Simulation summary

## ZrCoCuAl (F-43m)
DFT-r2SCAN results
electron occupation of the 4d subshell per zirconium atom: 3.4
mean energy of the filled zirconium 4d states measured from the Fermi level: -2.64 eV
electron occupation of the 3d subshell per cobalt atom: 7.8
mean energy of the filled cobalt 3d states measured from the Fermi level: -2.27 eV
electron occupation of the 3d subshell per copper atom: 9.6
mean energy of the filled copper 3d states measured from the Fermi level: -3.74 eV

## ordered CdTe0.75Se0.25 (R3m)
r2SCAN+rVV10 results
electron occupation of the 4d subshell per cadmium atom: 10
mean energy of the filled cadmium 4d states measured from the valence band edge: -8.34 eV
electron occupation of the 5s subshell per tellurium atom: 1.9
mean energy of the filled tellurium 5s states measured from the valence band edge: -10.82 eV
electron occupation of the 5p subshell per tellurium atom: 5.1
mean energy of the filled tellurium 5p states measured from the valence band edge: -2.02 eV